When C9H6BrClS (space group P21/c, No. 14) is calculated with r²SCAN+rVV10, the average C Bader charge is -0.04 e, the average H Bader charge is 0.09 e, the average S Bader charge is 0.29 e, the average Br Bader charge is -0.20 e and the average Cl Bader charge is -0.27 e.

When Sc4ZnGeC2 (space group P-6m2, No. 187) is calculated with r²SCAN, the magnetic moment is 0.14 μ_B/atom.

When chalcopyrite ZnSiP2 (space group I-42d) (at 5 GPa) is calculated with GGA-PBEsol, the theoretical E_gap is 1.04 eV. Experimentally, ZnSiP2 (chalcopyrite, I-42d) at ambient pressure has a band gap of 2.15 eV (single crystal, 77 K, pseudodirect, lowest of three valence bands, polarized optical absorption).

We ran r²SCAN+rVV10 on C10H28Cl4P4Si (space group P-1, No. 2) and found that its electric field gradient (EFG) Vzz at silicon nuclei is -4.18 ×10²¹ V/m² and its η of the EFG at Si is 0.07.

We ran HSE on hexagonal Ni2P and found that its cell length a is 5.808 angstrom and its lattice constant c is 3.306 angstrom. In the lab, Ni2P (P-62m) shows a = 5.864, c = 3.385 Å (hP9).

When CsGdSiS4 (space group P212121, No. 19) is calculated with r²SCAN+rVV10, the square root of the a-axis mean-square displacement of Cs at 298 K is 0.210 angstrom, the b-axis RMS displacement of Cs at 298 K is 0.141 angstrom, the Cs c-axis RMS displacement at 298 K is 0.125 angstrom, the square root of the a-axis mean-square displacement of Gd at 298 K is 0.100 angstrom, the b-axis RMS displacement of Gd at 298 K is 0.103 angstrom and the Gd c-axis RMS displacement at 298 K is 0.111 angstrom.

When Mg3H5F (space group P2/m, No. 10) is calculated with r²SCAN, the electric field gradient (EFG) Vzz at fluorine nuclei is -4.57 ×10²¹ V/m² and the η of the EFG at F is 0.49.

When BePb4S5 (space group R-3m, No. 166) is calculated with r²SCAN, the density of electronic states g(E) within roughly 0.2 eV on either side of the Fermi level is 0.016 states/eV per atom.

When Sc5Ru6Sb (space group Immm, No. 71) is calculated with r²SCAN, the interband ε2 averaged over 800–2500 nm is 39.

We ran r²SCAN+rVV10 on the hexagonal Zr(0001)/zinc-blende BeTe(110) interface (remark: this method failed a lab check: work of separation) and found that its work of separation is 1.91 J m⁻².

When the (0001) surface of MnPt3Sb8 (space group R-3) (11.1 Å film) is calculated with HSE (remark: not the ground state), the density of electronic states g(E) within roughly 0.2 eV on either side of the Fermi level is 0.332 states/eV per atom, the spin polarisation near the Fermi level is 10.46 % and the largest on-site spin moment is 3.886 μ_B.

We ran r²SCAN on cubic double perovskite Sr2AlNbO6 and found that its Fröhlich coupling constant α for electrons is 2.98, its electron-polaron binding energy Eb is 239 meV, its polaron mass for electrons is 2.2 m₀, its valence-band Fröhlich constant is 3.42, its binding energy E_pol of a hole polaron is 277 meV and its polaron effective mass mp* (holes) is 3.8 m₀.

When CuAu5Zn8 (space group I-4, No. 82) is calculated with r²SCAN, the real part of the dielectric function at 633 nm is -22 and the imaginary permittivity ε″ at 633 nm is 20.

We ran r²SCAN on Zr3IrAu2Zn3 (space group P-62m, No. 189) and found that its ωp is 3.02 eV, its rms electron group velocity at EF is 3.49 ×10⁵ m/s, its bulk resistivity × electron mean free path is 21.7 ×10⁻¹⁶ Ω m², its lowest Drude plasma frequency is 2.28 eV, its ħω_p (max) is 4.13 eV and its resistivity–mean free path product along the best axis is 11.3 ×10⁻¹⁶ Ω m².

When La3Al4Si4 (space group Immm, No. 71) is calculated with r²SCAN, the spectral reflectance R(λ) at 450 nm is 49 %, the spectral reflectance R(λ) at 550 nm is 51 %, the spectral reflectance R(λ) at 633 nm is 57 % and the spectral reflectance R(λ) at 650 nm is 59 %.

When Nb3VS6 (space group P6322) is calculated with r²SCAN, the Nb RMS displacement per axis at 298 K is 0.057 angstrom, the V RMS displacement per axis at 298 K is 0.066 angstrom and the S RMS displacement per axis at 298 K is 0.067 angstrom.

We ran HSE on Mg2FeNbO6 (space group R3, No. 146) and found that its max. abs. magnetic moment per Fe atom (within atomic spheres) is 3.97 μ_B and its max. abs. magnetic moment per O atom (within atomic spheres) is 0.13 μ_B.

When Y6Ge2AsSe3 (space group C2/m, No. 12) is calculated with r²SCAN+rVV10, the Y 4d projected DOS at the Fermi level (states/eV per Y atom) is 0.27, the Ge 4s projected DOS at the Fermi level (states/eV per Ge atom) is 0.001, the Ge 4p projected DOS at the Fermi level (states/eV per Ge atom) is 0.089, the As 4s projected DOS at the Fermi level (states/eV per As atom) is 0.001, the As 4p projected DOS at the Fermi level (states/eV per As atom) is 0.048 and the Se 4p projected DOS at the Fermi level (states/eV per Se atom) is 0.040.

We ran r²SCAN+rVV10 on Cs8At3Br4 (space group C2/m, No. 12) and found that its theoretical electronic band gap Eg with SOC included is 0.00 eV.

We ran r²SCAN on GaSnBi (space group I4mm, No. 107) ((100) in-plane biaxial strain of +1%, no out-of-plane cell relaxation) and found that its average nearest-neighbor distance is 3.067 angstrom, its minimum first-shell coordination distance d_min of Bi is 3.154 angstrom and its distance from bismuth to the furthest atom in its first coordination sphere is 3.644 angstrom.

When SrBeAsH (space group P3m1, No. 156) is calculated with r²SCAN, the avg. Bader vol. (Sr) is 17.9 Å^3, the avg. Bader vol. (Be) is 2.9 Å^3, the avg. Bader vol. (As) is 35.6 Å^3 and the avg. Bader vol. (H) is 9.1 Å^3.

We ran PBEsol + SOC on monoclinic NbTe2 (space group C2/m) and found that its energy below which phonons contribute half of the electrical resistivity at 77 K is 8.6 meV.

When PtB2O4 (space group C2/c, No. 15) is calculated with r²SCANh, the theoretical E_gap is 0.46 eV.

When NaBa2LaS4 (space group P2/m) is calculated with r²SCAN+rVV10, the formation energy is -2.24 eV per atom.

We ran HSE on Mg replacing Zr adjacent to Ti replacing Zr (Mg_{Zr}–Ti_{Zr}) in m-ZrO2 and found that its metastable acceptor ionization energy (0/-) is 1.70 eV, its metastable Ec − ε(0/-) is 3.51 eV, its metastable ε(-/2-) − Ev is 1.00 eV and its metastable Ec − ε(-/2-) is 4.20 eV.

We ran HSE on Li2PtH6 (space group Fm-3m) and found that its theoretical E_gap is 3.90 eV.

We ran r²SCAN on LaCu3 (space group Pnma, No. 62) and found that its 400–700 nm absorption cross section per volume of a sphere in water in the small-particle limit is 18 μm²/μm³ and its 700–1350 nm absorption cross section per volume of a sphere in water in the small-particle limit is 4.5 μm²/μm³.

We ran r²SCAN+rVV10 on ZrVMo2N4 (space group P2/m, No. 10) (ordered P2/m structure with 44% unlike-atom pairs) and found that its density of electronic states g(E) within roughly 0.4 eV on either side of the Fermi level is 0.457 states/eV per atom.

When holes in ordered Mg0.5Zn0.5O (space group Pna21, No. 33) is calculated with HSE06 + SOC, the thermoelectric power (TEP) at 300 K with doping of 1e+18 per cubic centimetre is 677 μV/K, the thermoelectric power (TEP) at 300 K with doping of 1e+19 per cubic centimetre is 480 μV/K, the thermoelectric power (TEP) at 300 K with doping of 1e+20 per cubic centimetre is 295 μV/K and the thermoelectric power (TEP) at 300 K with doping of 1e+21 per cubic centimetre is 148 μV/K.

We ran r²SCAN+rVV10 on AuSn2Te (space group R3m, No. 160) and found that its maximum ρλ over the transport axes is 14.2 ×10⁻¹⁶ Ω m².

When Ti2MoP2 (space group P4/mbm) is calculated with r²SCAN, the imaginary dielectric function ε2 (interband only) at 0.5 eV is 56, the imaginary dielectric function ε2 (interband only) at 0.75 eV is 66, the imaginary dielectric function ε2 (interband only) at 1 eV is 44, the imaginary dielectric function ε2 (interband only) at 1.25 eV is 40, the imaginary dielectric function ε2 (interband only) at 1.5 eV is 30 and the imaginary dielectric function ε2 (interband only) at 2 eV is 19.

When Y5P4Te (space group Immm) is calculated with r²SCAN, the Y 4d orbital occupancy per atom is 2.0, the P 3p orbital occupancy per atom is 4.0, the centre of gravity of the occupied P 3p states with respect to the Fermi energy is -2.90 eV, the Te 5s orbital occupancy per atom is 1.6, the centre of gravity of the occupied Te 5s states with respect to the Fermi energy is -12.59 eV and the Te 5p orbital occupancy per atom is 4.5.